Calculated properties

Q: What does r2SCAN give for monoclinic Ni3Rh (space group C2/m)?
A: The V/N is 12 Å³ per atom.

Q: What does r2SCAN+rVV10 give for tetragonal CsK2AuO (space group P4/mmm)?
A: The E_hull is 74 meV atom⁻¹, the E_coh per atom is 2.64 eV atom⁻¹, the density is 4.53 g/cm³ and the spin-orbit-corrected formation energy per atom is -0.758 eV atom⁻¹.

Q: What does r2SCAN give for orthorhombic BiRh3O6 (space group Cmmm)?
A: The reflectance trough wavelength is 700 nm and the reflectivity at the dip is 24 %.

Task: estimate the HSE06 result for orthorhombic Sr3GeO (space group Imma).
Answer: electron band mass 0.14 m₀

Q: What does r2SCAN give for cubic ScAuGe (space group F-43m) (600 K)?
A: The lattice heat conductivity is 6.5 W/(m·K), the κ_lat without phonon-isotope scattering is 6.5 W/(m·K), the lattice thermal conductivity at a crystallite size of 100 nm is 3.3 W/(m·K), the thermal diffusivity due to phonons is 3.2 mm²/s, the ρc_v is 2.02 MJ/(m³ K) and the heat-capacity-weighted anharmonic phonon linewidth as a percentage of frequency is 2.1.

Task: estimate the r2SCAN result for orthorhombic YIrSi2 (space group Immm).
Answer: second-order elastic constant C44 88.7 GPa, second-order elastic constant C55 54.0 GPa and second-order elastic constant C66 77.2 GPa

Q: What does rVV10 give for hexagonal MoVTe4 (space group P-6m2) (remark: without LO-TO splitting)?
A: The highest Γ-point phonon frequency is 278 cm-1.

Task: estimate the r2SCAN+U result for MgCo5(P2O7)4 (space group P-1).
Answer: nearest-neighbour bond length d(P–O) 1.46 angstrom, nearest-neighbour bond length d(Co–O) 1.82 angstrom and nearest-neighbour bond length d(Mg–O) 1.95 angstrom

Task: estimate the PBEsol result for Ga on the Sb site in rhombohedral Hf2GeSb (space group R3m) (1 in every 13 substituted).
Answer: DOS within ~0.4 eV of E_F 0.551 states/eV per atom

Task: estimate the r2SCAN+U result for BiCrPaO5 (space group C2/c).
Answer: electron effective mass m_n* (density of states) 1.5 m₀, N_c at 300 K 4.4e+19 cm^-3, energy difference from the first conduction band to the next with the same spin 0.98 eV, m_h 8.0 m₀, hole DOS effective mass 11 m₀ and effective density of states for holes at T = 300 K 9.3e+20 cm^-3

Q: What does r2SCAN give for tetragonal Sr3Nb2O7 (space group I4/mmm)?
A: The imaginary part of the dielectric constant due to interband transitions at 3 eV is 0.35 and the imaginary part of the dielectric constant due to interband transitions at 5 eV is 1.8.

Task: estimate the r2SCAN result for orthorhombic NbNi2Pd3 (space group Cmmm).
Answer: reflectance trough wavelength 600 nm and reflectivity at the dip 60 %

Q: What does r2SCAN give for hexagonal Zr3RhAu2Al3 (space group P-62m)?
A: The 4d-projected local density of states at the Fermi level per eV per zirconium atom is 0.78, the 4d-projected local density of states at the Fermi level per eV per rhodium atom is 0.28, the 5d-projected local density of states at the Fermi level per eV per gold atom is 0.12 and the 3p-projected local density of states at the Fermi level per eV per aluminum atom is 0.26.

Task: estimate the r2SCAN+rVV10 result for GaSb3O6 (space group R3c).
Answer: net magnetization 0.0 Bohr magnetons per atom

Task: estimate the r2SCAN result for tetragonal Sr2Rh3AuSn4 (space group P-4m2).
Answer: electric field gradient (EFG) V_zz at strontium nuclei 1.45 ×10²¹ V/m², EFG asymmetry parameter η at the Sr site 0.43, Sr quadrupolar coupling constant C_Q (absolute value) 10.7 MHz and Sr NQR frequency ν_NQR (highest line) 1.76 MHz

Q: What does r2SCAN give for tetragonal V4Mo5 (110) (space group I4/mmm) (6.5 Å slab)?
A: The average nearest-neighbour interatomic distance is 2.601 angstrom, the vertical distance between the film's topmost and bottommost nuclei is 4.242 angstrom and the shortest interatomic contact is 2.565 angstrom.

Q: What does r2SCAN+U+rVV10 give for trigonal Cs2MgNiCl6 (space group P-3m1)?
A: The Curie-Weiss temperature θ_CW is -4.6 K.

Q: What does HSE06 give for rhombohedral La2CuZnO6 (space group R-3)?
A: The calculated bandgap E_g for a single spin orientation is 1.65 eV.

Q: What does r2SCAN give for hexagonal HfNbB4 (space group P6/mmm)?
A: The d_NN(B–B) is 1.80 angstrom, the nearest-neighbour bond length d(Nb–B) is 2.45 angstrom and the nearest-neighbour bond length d(Hf–B) is 2.50 angstrom.

Q: What does r2SCAN+rVV10 give for monoclinic La3NSe3 (space group C2/m)?
A: The electric field gradient (EFG) V_zz at nitrogen nuclei is 1.46 ×10²¹ V/m², the EFG asymmetry parameter η at the N site is 0.62, the N quadrupolar coupling constant C_Q (absolute value) is 0.721 MHz and the N NQR frequency ν_NQR (highest line) is 0.653 MHz.

Task: estimate the r2SCAN result for hexagonal HfCr6P4 (space group P-6m2).
Answer: calculated E_gap 0.0 eV

Task: estimate the r2SCAN+U result for monoclinic Sr2GaMoO6 (space group P2_1/c).
Answer: number of 2p electrons per oxygen atom in filled states 5.1 and occupied O 2p band center relative to the valence band maximum -3.71 eV

Task: estimate the r2SCAN result for rhombohedral Tl6SeO12 (space group R-3).
Answer: electric field gradient (EFG) V_zz at thallium nuclei -36.2 ×10²¹ V/m², EFG asymmetry parameter η at the Tl site 0.07, electric field gradient (EFG) V_zz at selenium nuclei 0.13 ×10²¹ V/m² and EFG asymmetry parameter η at the Se site 0.00

Task: estimate the r2SCAN result for monoclinic CaGaF5 (space group C2/c).
Answer: V/N 14 Å³ per atom